monoclinic Al2Ge2O7 [C2/c, #15] by hybrid DFT (HSE06) -> computed band gap E_g 5.62 eV
hexagonal CdSe [P6_3mc, #186] by r2SCAN+SOC (remark: The undoped crystal's own electrons and holes change the coefficient by 10 μV/K or more up to 10¹⁸ per cm³ at 900 K, and the second set's often at heavier doping and lower temperature too. Those values hang on the gap, and on giving electrons and holes the same relaxation time. r2SCAN usually makes a gap too narrow. HSE06 gives these bands a gap of 1.43 eV) -> thermopower S (undoped, T = 600 K) -668 uV/K, thermopower S (undoped, T = 900 K) -452 uV/K
trigonal Pt3Se4Te2 [P3m1, #156] by HSEsol -> computed band gap E_g 0.00 eV
NiGeO3 [R-3] by MACE-MPA-0 (machine-learned potential) (remark: without LO-TO splitting) -> highest optical phonon frequency at Γ 644 cm⁻¹
amorphous 88.7Ga2O3·11.3HfO2 by r2SCAN+rVV10 (remark: a learned potential made the glass) -> Cahill minimum lattice thermal conductivity at 300 K 1.0 W/m·K, high-temperature limit of the Cahill-Pohl minimum thermal conductivity 1.2 W/m·K, longitudinal sound velocity 5.50 km s⁻¹, transverse acoustic velocity 2.85 km s⁻¹
orthorhombic RuTeSe [Fdd2, #43] by DFT (r2SCAN) -> electron effective mass for density of states calculations 3.2 m0, CB effective density of states at 300 K 1.4e+20 cm^-3, splitting between the lowest and second-lowest conduction bands 0.00 eV, valence-band hole effective mass 0.62 m0, m*_DOS,h 1.0 m0, effective density of states at the valence band edge at 300 K 2.6e+19 cm^-3
tetragonal YAgTe2 [P-42_1m, #113], Ag interstitial, in the growth regime where the defect forms most readily by r2SCAN+rVV10 with HSE06 band edges -> defect formation energy E^f for a mid-gap Fermi level 0.79 eV
monoclinic Li2MnIrO6 [C2, #5] by r2SCAN+U shifted to the HSE06 gap -> long-wavelength limit of the optical refractive index n_∞ 2.53, optical dielectric constant 6.38, index of refraction at 589 nm 2.94, birefringence Δn at long wavelengths 0.286, optical birefringence at 589 nm 0.231, optical absorption edge at 1 μm⁻¹ (direct transitions only) 1.97 eV
trigonal Ag3Ge2 [P-3m1, #164] by DFT (r2SCAN) -> ρ_calc 7.90 g/cm³, E_hull (compound itself excluded from the hull) 314 meV/atom, E_coh 2.96 eV atom⁻¹, total density of states (TDOS) at E_F 0.31 per eV per atom
AgInS2 (103)/CuInSe2 (103) junction, coincidence cell 3 by r2SCAN+rVV10 (remark: not checked against measurements) -> hole barrier from the film into the substrate -0.67 eV, electron barrier from the substrate into the film 0.11 eV
tetragonal Sr2PdCu3Ge4 [P-4m2, #115] by DFT (r2SCAN) -> imaginary dielectric function ε_2 (interband only) at 3 eV 6.6, imaginary dielectric function ε_2 (interband only) at 5 eV 7.2
monoclinic Ag2Ti4O9 [C2/m, #12], Co dopant on a Ti site, 4i site at (0.3, 0, 0.61) by DD-RSH-CAM -> (2-/3-) defect level above the top of the valence band 3.39 eV, (2-/3-) defect level below the bottom of the conduction band 0.85 eV
ZnSe (110) on top of SrCO3 (001) by r2SCAN+rVV10 -> separation work 0.485 J m-2, shortest interfacial contact distance 1.99 Å, interface dipole 1.83 eV
monoclinic InGaZnO4 [P2/m, #10], complex formed by an O vacancy and a Sn dopant on an In site, ordered alloy by DFT (r2SCAN) -> metastable (3+/2+) defect level above the top of the valence band 1.33 eV, metastable (2+/1+) defect level above the top of the valence band 0.98 eV
tetragonal Zr3Co [I-42m, #121] by DFT (r2SCAN) -> V_zz(Co) 4.61 ×10²¹ V/m², Co-site field-gradient asymmetry parameter 0.93, Co quadrupolar coupling constant C_Q (absolute value) 46.8 MHz, highest pure quadrupole resonance frequency of cobalt 9.08 MHz
ZnCr2GeO6 [R3], Ga substituting for Ge, 1 in 4 by hybrid DFT (HSE06) -> computed max. energy gap near E_F 3.610 eV, computed highest occupied to lowest unoccupied eigenvalue gap 0.000 eV, total spin magnetic moment of the cell 23 μB, maximum atom-resolved spin moment 2.886 μB